First-principles data

When Ba2MnTiO6 (barium manganese titanium oxide) (R-3m, No. 166) (calculated at 300 K) is calculated with r2SCAN+U, the third-order force as a percentage of the second-order force for classical thermal displacements is 14, the four-phonon share of heat-carrying phonon scattering in per cent is 7 and the percentage of κ_lat carried by phonon coherences is 9.

We ran r2SCAN+rVV10 on InSiTe3 (C2/m, No. 12) (calculated at 600 K) and found that its third-order force as a percentage of the second-order force for classical thermal displacements is 26, its four-phonon share of heat-carrying phonon scattering in per cent is 12 and its percentage of κ_lat carried by phonon coherences is 11.

We ran r2SCAN on In2TeO6 (indium tellurate) (Pnnm, No. 58) (calculated at 600 K) and found that its third-order force as a percentage of the second-order force for classical thermal displacements is 19, its four-phonon share of heat-carrying phonon scattering in per cent is 8 and its percentage of κ_lat carried by phonon coherences is 7.

We ran r2SCAN on SrAl2TeO6 (C2/c, No. 15) (calculated at 600 K) and found that its third-order force as a percentage of the second-order force for classical thermal displacements is 21, its four-phonon share of heat-carrying phonon scattering in per cent is 11 and its percentage of κ_lat carried by phonon coherences is 19.

When 2H-MoSe2 (P63/mmc) (at 300 K) is calculated with r2SCAN+rVV10, the third-order force as a percentage of the second-order force for classical thermal displacements is 12, the four-phonon share of heat-carrying phonon scattering in per cent is 3 and the percentage of κ_lat carried by phonon coherences is 0.00.

When Al3O4F (Cc, No. 9) (calculated at 300 K) is calculated with r2SCAN, the third-order force as a percentage of the second-order force for classical thermal displacements is 11, the four-phonon share of heat-carrying phonon scattering in per cent is 6 and the percentage of κ_lat carried by phonon coherences is 6.

When Ti(IO3)4 (titanium iodate) (P-1, No. 2) (calculated at 300 K) is calculated with r2SCAN+rVV10, the third-order force as a percentage of the second-order force for classical thermal displacements is 15, the four-phonon share of heat-carrying phonon scattering in per cent is 16 and the percentage of κ_lat carried by phonon coherences is 28.

When O′3-type Na3Co2SbO6 (calculated at 600 K) is calculated with r2SCAN+U, the third-order force as a percentage of the second-order force for classical thermal displacements is 24, the four-phonon share of heat-carrying phonon scattering in per cent is 12 and the percentage of κ_lat carried by phonon coherences is 15.

We ran r2SCAN+U on NiTe6O13 (R-3, No. 148) (calculated at 300 K) and found that its third-order force as a percentage of the second-order force for classical thermal displacements is 15, its four-phonon share of heat-carrying phonon scattering in per cent is 9 and its percentage of κ_lat carried by phonon coherences is 28.

When α-tellurium(IV) oxide (calculated at 300 K) is calculated with r2SCAN, the third-order force as a percentage of the second-order force for classical thermal displacements is 15, the four-phonon share of heat-carrying phonon scattering in per cent is 7 and the percentage of κ_lat carried by phonon coherences is 11.

We ran r2SCAN on PdPt4S8 (palladium platinum sulfide) (R-3m, No. 166) (calculated at 300 K) and found that its third-order force as a percentage of the second-order force for classical thermal displacements is 16, its four-phonon share of heat-carrying phonon scattering in per cent is 16 and its percentage of κ_lat carried by phonon coherences is 11.

When Sr3TeO6 (tristrontium tellurate) (P2_1/c, No. 14) (calculated at 300 K) is calculated with r2SCAN, the third-order force as a percentage of the second-order force for classical thermal displacements is 14, the four-phonon share of heat-carrying phonon scattering in per cent is 18 and the percentage of κ_lat carried by phonon coherences is 19.

When Gd4Si3S12 (R3c) (at 300 K) is calculated with r2SCAN, the third-order force as a percentage of the second-order force for classical thermal displacements is 16, the four-phonon share of heat-carrying phonon scattering in per cent is 16 and the percentage of κ_lat carried by phonon coherences is 37.

When ordered CdSe0.25S0.75 (R3m, No. 160) (calculated at 300 K) is calculated with r2SCAN+rVV10, the third-order force as a percentage of the second-order force for classical thermal displacements is 24, the four-phonon share of heat-carrying phonon scattering in per cent is 37 and the percentage of κ_lat carried by phonon coherences is 2.

When Cs4Au6S5 (P31m) (at 300 K) is calculated with r2SCAN+rVV10, the third-order force as a percentage of the second-order force for classical thermal displacements is 23, the four-phonon share of heat-carrying phonon scattering in per cent is 14 and the percentage of κ_lat carried by phonon coherences is 22.

We ran r2SCAN+rVV10 on Ba2MgAsP (Cmc2_1, No. 36) (calculated at 300 K) and found that its third-order force as a percentage of the second-order force for classical thermal displacements is 18, its four-phonon share of heat-carrying phonon scattering in per cent is 5 and its percentage of κ_lat carried by phonon coherences is 4.

We ran r2SCAN on SrTeO3 (strontium tellurite) (P2_1/c, No. 14) (calculated at 300 K) and found that its third-order force as a percentage of the second-order force for classical thermal displacements is 17, its four-phonon share of heat-carrying phonon scattering in per cent is 12 and its percentage of κ_lat carried by phonon coherences is 15.

We ran r2SCAN on Sr2LaCu2GaO7 (Ima2) (at 300 K) and found that its third-order force as a percentage of the second-order force for classical thermal displacements is 19, its four-phonon share of heat-carrying phonon scattering in per cent is 8 and its percentage of κ_lat carried by phonon coherences is 18.

When CsCl-type ruthenium monoaluminide (calculated at 600 K) is calculated with r2SCAN, the third-order force as a percentage of the second-order force for classical thermal displacements is 20, the four-phonon share of heat-carrying phonon scattering in per cent is 18 and the percentage of κ_lat carried by phonon coherences is 1.

We ran r2SCAN on Sr7H12Br2 (P-6, No. 174) (calculated at 300 K) and found that its third-order force as a percentage of the second-order force for classical thermal displacements is 20, its four-phonon share of heat-carrying phonon scattering in per cent is 10 and its percentage of κ_lat carried by phonon coherences is 5.

We ran r2SCAN+U on Hg2Mn3O8 (mercury manganese oxide) (C2/m, No. 12) (calculated at 600 K) and found that its third-order force as a percentage of the second-order force for classical thermal displacements is 20, its four-phonon share of heat-carrying phonon scattering in per cent is 13 and its percentage of κ_lat carried by phonon coherences is 18.

When MgCd2S3 (magnesium cadmium sulfide) (Imm2, No. 44) (calculated at 300 K) is calculated with r2SCAN, the third-order force as a percentage of the second-order force for classical thermal displacements is 23, the four-phonon share of heat-carrying phonon scattering in per cent is 18 and the percentage of κ_lat carried by phonon coherences is 1.

When Cr4SiSe8 (F-43m, No. 216) (calculated at 300 K) is calculated with r2SCAN, the third-order force as a percentage of the second-order force for classical thermal displacements is 17, the four-phonon share of heat-carrying phonon scattering in per cent is 4 and the percentage of κ_lat carried by phonon coherences is 1.

We ran r2SCAN+rVV10 on Bi3InS6 (bismuth indium sulfide) (R3m, No. 160) (calculated at 300 K) and found that its third-order force as a percentage of the second-order force for classical thermal displacements is 19, its four-phonon share of heat-carrying phonon scattering in per cent is 15 and its percentage of κ_lat carried by phonon coherences is 18.

When GeSiAsP (P3m1) (at 300 K) is calculated with r2SCAN+rVV10, the third-order force as a percentage of the second-order force for classical thermal displacements is 15, the four-phonon share of heat-carrying phonon scattering in per cent is 8 and the percentage of κ_lat carried by phonon coherences is 0.00.

When ZnPtF6 (R-3) (at 300 K) is calculated with r2SCAN, the third-order force as a percentage of the second-order force for classical thermal displacements is 17, the four-phonon share of heat-carrying phonon scattering in per cent is 9 and the percentage of κ_lat carried by phonon coherences is 4.

When Sr2NiSbO6 (I4/m, No. 87) (calculated at 600 K) is calculated with r2SCAN+U, the third-order force as a percentage of the second-order force for classical thermal displacements is 24, the four-phonon share of heat-carrying phonon scattering in per cent is 18 and the percentage of κ_lat carried by phonon coherences is 28.

When BaV2SiO8 (P-3, No. 147) (calculated at 600 K) is calculated with r2SCAN, the third-order force as a percentage of the second-order force for classical thermal displacements is 18, the four-phonon share of heat-carrying phonon scattering in per cent is 22 and the percentage of κ_lat carried by phonon coherences is 35.

When YAlO3 (yttrium monoaluminate) (R-3c, No. 167) (calculated at 300 K) is calculated with r2SCAN, the third-order force as a percentage of the second-order force for classical thermal displacements is 12, the four-phonon share of heat-carrying phonon scattering in per cent is 23 and the percentage of κ_lat carried by phonon coherences is 16.

When BaSnS3 (barium tin sulfide) (Pnma, No. 62) (calculated at 600 K) is calculated with r2SCAN+rVV10, the third-order force as a percentage of the second-order force for classical thermal displacements is 27, the four-phonon share of heat-carrying phonon scattering in per cent is 9 and the percentage of κ_lat carried by phonon coherences is 16.

We ran r2SCAN+U on SrBiMnFeO6 (R3, No. 146) (calculated at 300 K) and found that its third-order force as a percentage of the second-order force for classical thermal displacements is 15, its four-phonon share of heat-carrying phonon scattering in per cent is 13 and its percentage of κ_lat carried by phonon coherences is 19.

When melilite-type Gd2Be2GeO7 (calculated at 600 K) is calculated with r2SCAN, the third-order force as a percentage of the second-order force for classical thermal displacements is 22, the four-phonon share of heat-carrying phonon scattering in per cent is 10 and the percentage of κ_lat carried by phonon coherences is 20.